| crystal | symmetry | system | functional | remark | result |
|---|---|---|---|---|---|
| orthorhombic Ba2Ni2Ag | Immm, #71 | - | DFT-r2SCAN | - | shear modulus of elasticity 12.9 GPa; elastic modulus (E) 33.5 GPa; ν 0.30; crystal density 6.69 g/cc; bulk modulus of elasticity 20.7 GPa; A^U 3.3 |
| monoclinic WSnS3Se | Pm, #6 | - | DFT-HSE06 | - | DOS near EF (about ±0.2 eV) 0.152 states/eV per atom |
| La2RuPdN | P4/mmm | - | DFT-r2SCAN | - | atomic volume 20.9 Å³ per atom |
| monoclinic Re2NS2Cl11 | C2/c, #15 | - | r2SCAN+rVV10 | - | density-of-states mass of conduction electrons 10 m₀; CB effective density of states at 300 K 8.3e+20 cm^-3; energy distance to the next-lowest conduction band with the same spin orientation 0.00 eV; mh* 40 m₀; mdh* 20 m₀; Nv at 300 K 2.2e+21 cm^-3 |
| tetragonal Hf2Pt3 | I4/mmm, #139 | (001) surface, outermost layer half a plane of Pt, subsurface Hf | DFT-r2SCAN | - | vacuum work function 4.34 eV |
| Rh2PtAl3 | P4/mmm | - | SevenNet-0 (machine-learned potential) | - | ω_max(Γ) of the simulation cell 355.4 cm^-1 |
| tetragonal B2AsP | I-42d, #122 | - | HSE06 with spin–orbit coupling | - | 900 K intrinsic carrier concentration 8.8e+14 cm^-3 |
| NaPu2Cl6 | P42/mnm | - | r2SCAN+rVV10 | - | E_hull 99 meV per atom; cohesive energy 4.17 eV/atom; crystal density 4.49 g/cc; formation energy with SOC -2.296 eV/atom |
| tetragonal VTiCN | I41md, #109 | - | DFT-PBEsol | - | DOS near EF (about ±0.2 eV) 0.495 states/eV per atom; G_VRH 209.8 GPa; Young's modulus E in the Hill approximation 511.6 GPa; elastic tensor component C11 663.9 GPa; elastic tensor component C12 133.6 GPa; elastic tensor component C13 133.9 GPa |
| triclinic Gd2Cu(SO4)2(TeO3)2 | P-1, #2 | - | DFT-r2SCAN | - | Pugh ratio (K/G) 1.69; longitudinal sound velocity 4.35 km/s; sound velocity vT (shear mode) 2.51 km/s; average acoustic velocity 2.78 km/s; Debye temperature 347 K; lower limit of lattice thermal conductivity 0.91 W/(m K) |
| monoclinic Cs9Fe2O8 | C2/c, #15 | - | DFT-HSE06 | - | calculated band gap in one spin channel 3.31 eV |
| orthorhombic SrO2 | Immm, #71 | pressure: 5 GPa | DFT-HSE06 | - | calculated Eg^dir 4.469 eV |
| monoclinic SrNiRuO6 | C2, #5 | - | r2SCAN+U | - | second-order elastic constant C46 25.3 GPa |
| orthorhombic Ga2AlPSb2 | Imm2, #44 | - | DFT-r2SCAN | - | atomic volume 25.9 Å³ per atom |
| trigonal DyAl3Cl12 | P3112, #151 | missing Cl atom (VCl), Wyck. 6c, x/a = 0.01, y/b = 0.18, z/c = 0.51 | DD-RSH-CAM | further charges may be stable; 4f levels left out | (−/+) level relative to the valence band maximum 5.29 eV; (−/+) level's depth below the conduction band minimum 2.91 eV |
| Zr5Ru6Zn | Immm | - | DFT-r2SCAN | - | mean interband ε″ (800–2500 nm) 26 |